LaMg2Pd4Al (R-3m); r2SCAN; V_zz(La): -10.0 ×10²¹ V/m²; EFG asymmetry (La): 0.00; La quadrupolar coupling constant C_Q (absolute value): 49.9 MHz; highest NQR transition frequency for La: 10.7 MHz; V_zz(Mg): 1.14 ×10²¹ V/m²; EFG asymmetry (Mg): 0.00
Cs2Cu3FeF12 (C2/m); HSE06; magnitude of the largest Fe magnetic moment within atomic spheres: 4.07 μ_B; magnitude of the largest Cu magnetic moment within atomic spheres: 1.07 μ_B; magnitude of the largest F magnetic moment within atomic spheres: 0.13 μ_B
zinc metagermanate (Amm2); r2SCAN (remark: signs depend on the cell's orientation); r33 Pockels coefficient: -1.11 pm/V; r42 Pockels coefficient: -1.08 pm/V; r23 Pockels coefficient: -0.63 pm/V; r51 Pockels coefficient: -0.06 pm/V; r13 Pockels coefficient: 0.04 pm/V
CaAg4P2 (R-3m); r2SCAN; ρ: 6.728 g/cm^3; average nearest-neighbor distance: 2.669 angstrom; lattice parameter a: 4.437 angstrom; lattice parameter c: 23.17 angstrom; average first-shell bond length around the Ag site: 2.813 angstrom
ScTiIr (P31m); HSE06; DOS within ~0.4 eV of E_F: 0.752 states/eV per atom
Pbca HfO2(011) on Fm-3m Ag(111); r2SCAN+rVV10 (remark: an idealized interface; this method failed its lab check); frozen-ion inverse interfacial capacitance: 1.8 m²/F; extra SiO₂-equivalent thickness with electronic screening only: 0.6 angstrom
Sc2Co3Ge4 (Cmce); r2SCAN; enthalpy of formation: -0.48 eV per atom
Y5AlTe4 (I4/m), (100) surface, ending in YTe over YAl; r2SCAN+rVV10; vacuum work function: 3.35 eV
Pb2CuPuS5 (Cmc21); r2SCAN; V_zz(Cu): 2.02 ×10²¹ V/m²; EFG asymmetry (Cu): 0.78; Cu quadrupolar coupling constant C_Q (absolute value): 10.7 MHz; highest NQR transition frequency for Cu: 5.89 MHz
TiRh4Zn2Sn (P4/mmm); r2SCAN; V_zz(Sn): -0.85 ×10²¹ V/m²; EFG asymmetry (Sn): 0.00
Na2Mn2OSe2 (I4/mmm); r2SCAN; AFM ordering temperature (T_N): 170 K; mean-field estimate of the ordering temperature: 392 K; Curie–Weiss θ: -749 K; spin-wave bandwidth: 41 meV; highest magnon speed: 10 km s⁻¹
zirconium pyrophosphate (Pnnm); r2SCAN; hydrostatic pressure coefficient of the energy gap: 48.9 meV/GPa; computed V(dE_g/dV): -7.40 eV; computed change in the smallest direct energy gap per unit volumetric strain: -7.40 eV; bulk modulus under hydrostatic loading: 151 GPa; vs expt.: ZrP2O7 (Pa-3): bulk modulus = 39 GPa